Calculated properties

We ran r2SCAN+rVV10, harmonic on Ta4Sc2O2Se11 [P-1] and found that its r2SCAN maximum zone-center phonon frequency without the nonanalytic correction is 851 cm-1, its highest phonon frequency from r2SCAN with van der Waals corrections is 859 cm-1, its mean vibrational frequency from the r²SCAN functional is 181 cm-1, its upper-to-lower edge frequency ratio of the lowest phonon band gap from dispersion-corrected r2SCAN (1 if no gap) is 2.22, its DFT-r2SCAN zero point energy is 33.6 meV/atom and its r2SCAN vibrational entropy at 298 K is 663 J/(mol K).